formula; symmetry; functional; cell volume (hexagonal axes) [Å³]; number of formula units Z; volume per atom [Å³]
rhombohedral SnCd4S2Te3; R3m; MACE-MPA-0 (machine-learned potential); 1021; 3; 34.02